First-principles data

crystal	case	functional	remark	result
glassy germanium-oxygen (33.3 at.% Ge and 66.7 at.% O)	nitrogen interstitial defect	HSE06	this method missed its lab check; a learned potential made the glass; often inside a band	spread (1σ) across sites of the vertical defect level above Ev for charge 0 to -1 0.32 eV
glassy yttrium-oxygen (40 at.% Y and 60 at.% O)	substitutional tantalum on the yttrium site	HSE06	this method missed its lab check; a learned potential made the glass	spread (1σ) across sites of the vertical defect level above Ev for charge +1 to +2 0.34 eV; spread (1σ) across sites of the vertical defect level above Ev for charge -1 to 0 0.17 eV
glassy lanthanum-silicon-oxygen (18.2 at.% La, 18.2 at.% Si and 63.6 at.% O)	carbon interstitial defect	HSE06	this method missed its lab check; a learned potential made the glass	spread (1σ) across sites of the vertical defect level above Ev for charge 0 to -1 0.50 eV; spread (1σ) across sites of the vertical defect level above Ev for charge -1 to 0 0.26 eV; spread (1σ) across sites of the vertical defect level above Ev for charge -1 to -2 0.19 eV; spread (1σ) across sites of the vertical defect level above Ev for charge -2 to -1 1.00 eV; spread (1σ) across sites of the vertical defect level above Ev for charge -3 to -2 0.54 eV; spread (1σ) across sites of the vertical defect level above Ev for charge -3 to -4 0.42 eV
glassy tantalum-oxygen (28.6 at.% Ta and 71.4 at.% O)	substitutional fluorine on the oxygen site	HSE06	this method missed its lab check; a learned potential made the glass	spread (1σ) across sites of the vertical defect level above Ev for charge 0 to +1 0.21 eV